First-principles data

Q: What does r²SCAN give for LaY$_2$Ni$_4$Al$_2$ (space group C2/m, #12)?
A: The field gradient Vzz (Al) is 3.21 ×10²¹ V/m², the field gradient's asymmetry (Al) is 0.26, the quadrupole coupling size (Al) is 11.4 MHz and the highest NQR line (Al) is 3.37 MHz.

Q: What does r2SCAN+U give for CsZnMnF$_6$ (space group Imma, #74)?
A: The electron density of states mass is 10 m_e, the effective density of conduction states at 300 K is 8.4e+20 per cm³, the distance to the next conduction band of its spin is 0.00 eV, the hole mass is 7.9 m_e, the hole density of states mass is 9.5 m_e and the effective density of valence states at 300 K is 7.3e+20 per cm³.

Task: estimate the r²SCAN result for Sc$_3$Ag$_4$Ge$_4$ (space group Immm, #71).
Answer: electrons per atom (filled shells, Ge 4p) 3.4 and band centre from the Fermi level (filled shells, Ge 4p) -3.17 eV

Task: estimate the r²SCAN result for HgGa$_2$SeS$_3$ (space group P1, #1).
Answer: energy above hull 3 meV/atom, cohesive energy 3.16 eV/atom, density 5.16 g/cm³ and formation energy with spin-orbit coupling -0.661 eV/atom